compound  symmetry  functional  result
CsK₂P  No. 225  LAK  conventional cell volume 529.4 Å³; number of formula units Z 4
zinc blende NSc  No. 216  PET-OMat-S (machine-learned potential)  conventional cell volume (Z = 4) 117.3 Å³
MgNa₂O₄Si  No. 7  DFT (r2SCAN)  conventional cell volume (Z = 2) 201.3 Å³; volume per atom 12.58 Å³
Rb6PdGe4Cl24  Cm  r2SCAN+rVV10  conventional cell volume 1995 Å³; number of formula units Z 2
LiTe₃YZn  No. 36  r2SCAN+rVV10  conventional cell volume 725.5 Å³; number of atoms in the cell 24
Br₈NaPd₈Se₄  No. 115  DFT (r2SCAN)  conventional cell volume (21 atoms) 548.7 Å³; volume per atom 26.13 Å³
CaCo2SiSb  I4mm  MACE-MPA-0 (machine-learned potential)  conventional cell volume 169.9 Å³; number of formula units Z 2
CuGaSe₂  No. 123  SevenNet-0 (machine-learned potential)  conventional cell volume 75.13 Å³; number of atoms in the cell 4
CoMg₄NiSc₄  No. 65  SevenNet-l3i5 (machine-learned potential)  conventional cell volume (20 atoms) 401.5 Å³
F₆NiTi  No. 225  WC  conventional cell volume 454.2 Å³; number of atoms in the cell 32; volume per atom 14.19 Å³
CdMg₄Se₅  No. 36  r2SCAN+rVV10  conventional cell volume 1060 Å³; number of atoms in the cell 40
CN₃Ru₂Ta₂  No. 25  MACE-MPA-0 (machine-learned potential)  conventional cell volume 82.29 Å³; number of atoms in the cell 8